| Crystal | Space group | Case | Functional | Remark | Formation energy [eV per atom] | experiment |
|---|---|---|---|---|---|---|
| KClF2 | R-3m | - | r2SCAN | - | -1.81 | - |
| SmMnSi | P4/nmm | - | r2SCAN | - | -0.65 | - |
| AgV2(PO4)3 | R-3c | - | r2SCAN+U | - | -2.32 | - |
| vanadium(III) oxyfluoride | P-1 | - | r2SCAN+U | - | -2.79 | - |
| In3Se2S2 | C2/m | - | BEEF-vdW | doubtful: it includes the strain energy of another functional's geometry | -0.49 | - |
| Mg5Pt6Zn | Immm | - | r2SCAN | - | -0.84 | - |
| GaCr3O6 | R3 | - | HSE06 | - | -2.24 | - |
| BaLaMnF7 | P2_1 | - | r2SCAN+U | - | -3.92 | - |
| AuAg3 | Pmm2 | - | SCAN+rVV10 | - | -0.05 | - |
| Co4AuAl5 | P4/mmm | - | r2SCAN | - | -0.47 | - |
| In2TiF6 | P-3m1 | - | r2SCAN+U | - | -2.85 | - |
| BaNi6Al12 | R-3m | - | r2SCAN | - | -0.48 | - |
| TaNb2Fe8Al | P3m1 | - | r2SCAN | - | -0.08 | - |
| spinel CdIn2O4 | Fd-3m | - | B3LYP | - | -1.57 | - |
| Mn2NiGaC | P4/mmm | - | r2SCAN | - | -0.13 | - |
| NiPdSi | P-62m | - | r2SCAN | - | -0.61 | - |
| Cd2Zn5Se7 | R3m | - | OFR2 | doubtful: it includes the strain energy of another functional's geometry | -0.71 | - |
| rock-salt potassium bromide | Fm-3m | - | r2SCAN-L | - | -1.91 | formation enthalpy = -393.8 kJ/mol (single crystal, 298.15 K, solution calorimetry) |
| MoP2O7 | C2/c | - | r2SCAN+U | - | -2.33 | - |
| AgGa0.9In0.1O2 | R-3m | disordered solid solution | r2SCAN | - | -1.40 | - |
| Sr5CaAg4Hg2 | C2/m | - | r2SCAN | - | -0.34 | - |
| Hf2Co2Au | P4/mbm | - | HSE06 | doubtful: it includes the strain energy of another functional's geometry | -0.20 | - |
| CuAsSe | Pnma | - | r2SCAN | - | -0.17 | - |
| Au3Ag | Pmm2 | - | HSE06 | doubtful: it includes the strain energy of another functional's geometry | -0.04 | - |
| IrCoGa2 | P4/mmm | - | HSE06 | doubtful: it includes the strain energy of another functional's geometry | -0.44 | - |
| C18H20CdN6O8 | P-1 | - | r2SCAN+rVV10 | - | -0.39 | - |
| Ba2CoBr6 | P2_1/c | - | r2SCAN+U+rVV10 | - | -1.92 | - |
| AgGa5Te8 | P-42m | - | r2SCAN+rVV10 | - | -0.35 | - |
| PtGaAl2 | Cmcm | - | PBEsol | - | -0.56 | - |
| MgZrAs2Se6 | P-31m | - | r2SCAN+rVV10 | - | -0.67 | - |
| Mg3In2Ga3 | Immm | - | r2SCAN | - | -0.07 | - |
| TlPtBiO6 | P312 | - | TM | - | -0.78 | - |